PBE gives In5Sn (R32, no. 155) a cell volume V (hexagonal axes, 18 atoms) of 498.2 Å³ and a volume per atom of 27.68 Å³.
GFN1-xTB (tight binding) gives In4P2AsSb (P-4m2, no. 115) a unit-cell volume of 229.2 Å³, a number of formula units Z of 1 and a volume per atom of 28.65 Å³.